Calculated properties

We ran PET-OMat-S (machine-learned potential) on Li₂HgSiS₂Se₂ (space group Ama2) and found that its cell volume is 744.7 Å³ and its number of atoms in the cell is 32. When MgCdHf2O6 (space group R3) is calculated with PET-OMAD-S (machine-learned potential), the volume of the unit cell (hexagonal axes) is 362.4 Å³ and the number of formula units Z is 3. We ran PET-OMat-S+D3(BJ) (machine-learned potential) on Ag2ZnSiSe3S (space group Pmn21) and found that its volume of the conventional unit cell is 366.9 Å³, its number of formula units Z is 2 and its volume per atom is 22.93 Å³. We ran PET-MAD-S 1.6+D3(BJ) (machine-learned potential) on AuAlS₂ (space group I4̄2d) and found that its unit-cell volume (Z = 4) is 328.4 Å³. When SrAgO₂ (space group P4/mmm) is calculated with r2SCAN, the volume of the conventional unit cell (Z = 1) is 59.44 Å³. When PbHfS₃ (space group Pnma) is calculated with HSE06+D3, the unit cell volume is 447.6 Å³ and the number of atoms in the cell is 20. When RhPt₂Mg₃ (space group P4/mmm) is calculated with r2SCAN, the volume of the unit cell (6 atoms) is 90.70 Å³ and the volume per atom is 15.12 Å³. We ran PBE+D4 on AlBP2 (space group P-3m1) and found that its unit cell volume is 113.6 Å³ and its number of formula units Z is 2. When CaCuOS (space group Cmcm) is calculated with MACE-MPA-0 (machine-learned potential) (remark: doubtful: it relaxed to a cell whose proportions differ from the given one's by over 8%), the volume of the unit cell (16 atoms) is 250.8 Å³. We ran PET-OMat-S (machine-learned potential) on InAl₂P₃ (space group P3m1) and found that its unit cell volume (Z = 2) is 271.2 Å³ and its volume per atom is 22.60 Å³. When C₄H₁₂Cl₂CoN₂₀ (space group P4nc) is calculated with HSE06, the unit cell volume (78 atoms) is 838.6 Å³ and the volume per atom is 10.75 Å³. We ran r2SCAN on Sc₂Fe (space group P1̄) and found that its volume of the conventional unit cell (Z = 2) is 119.0 Å³ and its volume per atom is 19.84 Å³.